Calculated properties

We ran r2SCAN with HSE06 band edges on an O vacancy defect in monoclinic BaSiP₂O₈ (space group C2/m, No. 12) (site 4i at 0.32 0 0.88) (remark: further charges may be stable) and found that its transition level ε(2+/0) measured from the VBM is 2.60 eV, its transition level ε(2+/0) measured down from the CBM is 4.79 eV, its transition level ε(0/2-) measured from the VBM is 6.82 eV and its transition level ε(0/2-) measured down from the CBM is 0.58 eV. When a Mg substitutional on Ga in paracelsian-type Ga₂SrSi₂O₈ (site 4e at 0.43 0.07 0.73) is calculated with r2SCAN with HSE06 band edges, the acceptor ionization energy (0/-) is 2.16 eV and the transition level ε(0/-) measured down from the CBM is 3.81 eV. We ran HSE06 on Se vacancy in YAgSe2 (space group P212121) (site 4a at 0.23 0.59 0.73) (remark: further charges may be stable) and found that its transition level ε(2+/0) measured from the VBM is 0.86 eV and its transition level ε(2+/0) measured down from the CBM is 1.20 eV. When a C substitutional on O in rutile germanium oxide is calculated with DD-RSH-CAM (remark: further charges may be stable), the acceptor ionization energy (0/-) is 3.18 eV and the transition level ε(0/-) measured down from the CBM is 1.96 eV. When a Ca-on-Bi antisite defect in trigonal Bi₂Ca₂Se₅ (space group P3̄m1, No. 164) is calculated with r2SCAN+rVV10 with HSE06 band edges, the acceptor ionization energy (0/-) is 0.01 eV and the transition level ε(0/-) measured down from the CBM is 1.43 eV. We ran r2SCAN with HSE06 band edges on a Eu substitutional on Sc in scandium orthoaluminate perovskite and found that its transition level ε(+/0) measured from the VBM is 0.79 eV, its donor ionization energy (+/0) is 5.78 eV, its acceptor ionization energy (0/-) is 4.23 eV and its transition level ε(0/-) measured down from the CBM is 2.34 eV. We ran HSE06 on a Cl substitutional on O in trigonal SrAs₂O₆ (space group P3̄1m, No. 162) (remark: further charges may be stable) and found that its transition level ε(+/-) measured from the VBM is 4.44 eV and its transition level ε(+/-) measured down from the CBM is 1.15 eV. When an In self-interstitial in orthorhombic InScTe₃ (space group Cmc2₁, No. 36) is calculated with HSE06 (remark: further charges may be stable), the transition level ε(2+/+) measured from the VBM is 0.23 eV and the transition level ε(2+/+) measured down from the CBM is 0.93 eV. We ran r2SCAN with HSE06 band edges on an As vacancy defect in tetragonal SnBe₂SiAs₄ (space group I4̄, No. 82) and found that its transition level ε(+/0) measured from the VBM is 0.38 eV, its donor ionization energy (+/0) is 0.94 eV, its acceptor ionization energy (0/-) is 0.98 eV and its transition level ε(0/-) measured down from the CBM is 0.33 eV. We ran r2SCAN with HSE06 band edges on Be on Al's site in La3MgAlS7 (space group P63) and found that its transition level ε(+/-) measured from the VBM is 0.63 eV and its transition level ε(+/-) measured down from the CBM is 2.74 eV. We ran HSE06 on Li on Ca's site in Ba2CaF6 (space group Immm) (remark: further charges may be stable) and found that its transition level ε(+/0) measured from the VBM is 0.86 eV, its donor ionization energy (+/0) is 7.80 eV, its acceptor ionization energy (0/-) is 1.44 eV and its transition level ε(0/-) measured down from the CBM is 7.22 eV. We ran HSE06 on a zinc divacancy (v_Zn–v_Zn) in monoclinic indium gallium zinc oxide (space group P2/m, No. 10) (an ordered alloy) (remark: v_Zn–v_Zn(0) can rearrange into a lower defect; v_Zn–v_Zn can rearrange into a lower defect) and found that its acceptor ionization energy (0/-) is 1.57 eV and its transition level ε(0/-) measured down from the CBM is 1.41 eV. When a Sc substitutional on Mg in hexagonal rubidium magnesium trifluoride (space group P6₃/mmc, No. 194) (site 2a at 0 0 0) is calculated with HSE06, the transition level ε(+/0) measured from the VBM is 7.45 eV and the donor ionization energy (+/0) is 1.85 eV. We ran r2SCAN with HSE06 band edges on H vacancy in NaLiB2N2H10 (space group P-1) (site 2i at 0.47 0.59 0.62) (remark: further charges may be stable) and found that its transition level ε(+/0) measured from the VBM is 3.50 eV, its donor ionization energy (+/0) is 2.06 eV, its acceptor ionization energy (0/-) is 5.02 eV and its transition level ε(0/-) measured down from the CBM is 0.54 eV. When a C substitutional on Hf in ferroelectric orthorhombic hafnium dioxide is calculated with DD-RSH-CAM, the transition level ε(3+/2+) measured from the VBM is 1.38 eV, the transition level ε(3+/2+) measured down from the CBM is 5.81 eV, the transition level ε(2+/+) measured from the VBM is 1.62 eV and the transition level ε(2+/+) measured down from the CBM is 5.57 eV. When a F substitutional on Se in tetragonal Cu₂BiLaO₂Se₂ (space group P4mm, No. 99) (site 1b at 0.5 0.5 0.82) is calculated with r2SCAN with HSE06 band edges, the transition level ε(+/0) measured from the VBM is 1.01 eV and the donor ionization energy (+/0) is 0.00 eV.